DFT results

Ba3BiN (space group Pm-3m) by r²SCAN+rVV10 -> net magnetic moment 0.00 μB per formula unit
BiCuOS (space group P4/nmm) by r²SCAN+rVV10 -> total magnetic moment per formula unit 0.00 μB
BiInGeO6 (space group P312) by r²SCAN+rVV10 -> total spin moment per formula unit 0.00 μB
V3ZrS5Te3 (space group P3m1) by r2SCAN (remark: another spin order may be lower) -> magnetic moment 3.44 μB per formula unit
MnIn2F6 (space group P-1) by r²SCAN+U -> magnetic moment 0.00 μB per formula unit
VFe3 (space group Pm-3m) by r²SCAN+SOC (remark: doubtful; another spin order may be lower) -> net moment 4.75 μB/formula unit
KFeF4 (potassium tetrafluoroferrate(III)) (space group Cmcm) by r²SCAN+U -> total magnetic moment 0.00 μB/formula unit
rock-salt titanium carbide by PBE -> net moment per formula unit 0.00 μB
Sr4Ca3PbS8 (space group R-3m) by r²SCAN+rVV10 -> total spin moment per formula unit 0.00 μB
CuMnO(PO4) (space group C2/c) by r²SCANh -> net magnetic moment 3.00 μB per formula unit
Cs2PtTe2 (space group Immm) by optB86b-vdW -> magnetic moment 0.00 μB per formula unit
TiPtGa (space group P6_3/mmc) by r2SCAN -> net magnetic moment per f.u. 0.00 μB
TlLuF6 (space group R-3) by r2SCAN -> net magnetic moment 0.00 μB per formula unit
TiAl2Si (space group I4/mmm) by r2SCAN -> net magnetic moment 0.00 μB/formula unit
HfVCSi (space group R3m) by WC (remark: doubtful: the smearing may have much effect on the result) -> magnetic moment per formula unit 0.02 μB
ScNiGe (space group P6_3/mmc) by r2SCAN -> total spin moment per formula unit 0.00 μB
La2DyAg (space group I4/mmm) by r2SCAN (remark: another spin order may be lower) -> magnetic moment per formula unit 4.93 μB
GdYMn2Fe2Si4 (space group C222) by r2SCAN (remark: doubtful; another spin order may be lower) -> magnetic moment 11.94 μB per formula unit
Y6IrO12 (space group R-3) by optPBE-vdW (remark: other calculations of this phase find no net moment) -> magnetic moment per formula unit 3.00 μB
FeCo5Ir6 (space group P2/m) by r2SCAN -> magnetic moment per formula unit 0.00 μB
LiCuMnS2 (space group P4222) by r2SCAN -> magnetic moment 0.00 μB per formula unit
Cs2BrClF2 (space group P4/mmm) by r2SCAN -> net magnetic moment 0.00 μB per formula unit
stibioclaudetite (SbAsO3) by r²SCAN+rVV10 -> total spin moment per formula unit 0.00 μB
Zr2VSnSe8 (space group P-3m1) by LDA -> magnetic moment per formula unit 0.00 μB
Ta3Ni2Si (space group Fd-3m) by r2SCAN -> total magnetic moment 0.00 μB per formula unit
SrLa2Y4NiBi5S2 (space group R3m) by r²SCAN+rVV10 -> total magnetic moment 0.00 μB/formula unit
TlLaTiO4 (space group P4/nmm) by HSE06 -> total magnetic moment 0.00 μB per formula unit
PtSn4 (space group Ccce) by r2SCAN -> total spin moment 0.00 μB per formula unit
Be2B (diberyllium boride) (space group P4/nmm) by r2SCAN -> magnetic moment per formula unit 0.00 μB
Ba2SiTe4 (space group P21/m) by r²SCAN+rVV10 -> total magnetic moment 0.00 μB per formula unit
MnCuFe2Pt2Ni6 (space group I4mm) by BEEF-vdW (remark: another spin order may be lower) -> magnetic moment per formula unit 12.89 μB
Ti2Nb2CuZn (space group P4mm) by r2SCAN -> net magnetic moment 0.00 μB/formula unit